Computed values

Formula; Symmetry; Case; Theory; Remark; Result
TaW4N5; Amm2; -; WC; -; density of states within about 0.2 eV of the Fermi energy 0.444 states/eV per atom
Mg-Zr-Ru-Cu compound MgZrRuCu; P4mm; -; rSCAN; doubtful; "density of states within about 0.2 eV of the Fermi energy 0.644 states/eV per atom; Fermi velocity averaged over the Fermi surface 3.412 10⁵ m/s"
simple cubic Si; -; (001) biaxial strain, ε = +1.5%; GGA-PBEsol; -; "density of states within about 0.2 eV of the Fermi energy 0.433 states/eV per atom; Fermi velocity averaged over the Fermi surface 13.13 10⁵ m/s"
nickel silicide (Ni3Si); I4/mmm; (100) facet, 5.2 Å thick film; GGA-PBEsol; -; density of states within about 0.2 eV of the Fermi energy 1.208 states/eV per atom